formula & space group & functional & 11 component of the elastic stiffness tensor in Voigt notation [GPa] & 12 component of the elastic stiffness tensor in Voigt notation [GPa] & 13 component of the elastic stiffness tensor in Voigt notation [GPa] & 22 component of the elastic stiffness tensor in Voigt notation [GPa] & 23 component of the elastic stiffness tensor in Voigt notation [GPa] & 33 component of the elastic stiffness tensor in Voigt notation [GPa] \\
\hline
KSmGeSe$_4$ & P2$_1$ & r2SCAN+rVV10 & 65.8 & 15.0 & 12.0 & 61.9 & 10.4 & 37.1 \\